[r2SCAN+D4] orthorhombic H₄P₂S (Cmcm, no. 63): net moment = 0.00 μB/formula unit
[r2SCAN meta-GGA] tetragonal Fe₄Ge₂Tm (P4₂/mnm, no. 136) (remark: 4f moments left out): total magnetic moment per formula unit = 9.82 μB
[r2SCAN meta-GGA] orthorhombic MnO₃Tb (Cmcm, no. 63) (remark: 4f moments left out; the magnetic order is undecided): net moment m per formula unit = 4.0 μB
[r2SCAN meta-GGA] ScZrPt (Pnma): total spin moment = 0.00 μB per formula unit